crystal; space group; method; result
alpha-NaVO₃; -; rVV10; "conventional cell volume 561.6 Å³; number of atoms in the cell 40"
ScAlN2; R-3m; MACE-MPA-0 (machine-learned potential); conventional cell volume (hexagonal axes, 12 atoms) 119.8 Å³
PtAg₃Cu₄; Pmm2; EAM (force field); "conventional cell volume (8 atoms) 114.7 Å³; volume per atom 14.34 Å³"
rock-salt GeSe; Fm-3m; r2SCAN meta-GGA; conventional cell volume (Z = 4) 176.2 Å³